DFT results

Formula & Symmetry & Case & Method & Result \\
\hline
Ca2Ir3PtGa4 & P-4m2 & - & r2SCAN & minimum iridium–gallium bond distance d_min 2.45 Å; minimum platinum–gallium bond distance d_min 2.50 Å; minimum calcium–gallium bond distance d_min 3.20 Å \\
RaSrTi2O6 & Pm-3m & (210)-oriented surface & r2SCAN+rVV10 & γ_surf 1.5 J m-2 \\